compound & space group & theory & result \\
\hline
BiInK$_{2}$I$_{6}$ & R$\bar{3}$ & PBEsol & unit cell volume (hexagonal axes, 30 atoms) 1363 Å³ \\
triclinic AuSbTe & P$\bar{1}$ & r2SCAN+rVV10 & unit cell volume 163.4 Å³; number of atoms in the cell 6 \\
orthorhombic NaFeGe & Pmmn & r2SCAN & unit cell volume (Z = 2) 115.6 Å³ \\
2H-AuAlO$_{2}$ & - & r2SCAN+rVV10 & unit cell volume 88.24 Å³; number of formula units Z 2 \\
tetragonal Al$_{3}$As$_{2}$Sb & I$\bar{4}$m2 & r2SCAN & unit cell volume (Z = 2) 299.6 Å³ \\
Sc2MnCo2Sn & P-3m1 & PBEsol & unit cell volume (6 atoms) 90.57 Å³ \\
monoclinic WSi$_{2}$ (tungsten disilicide) & C2/m & r2SCAN & unit cell volume (Z = 10) 402.0 Å³ \\
orthorhombic LaGd$_{2}$Mg$_{3}$Ir$_{2}$Pt & Amm2 & r2SCAN & unit cell volume 387.4 Å³; number of atoms in the cell 18; volume per atom 21.52 Å³ \\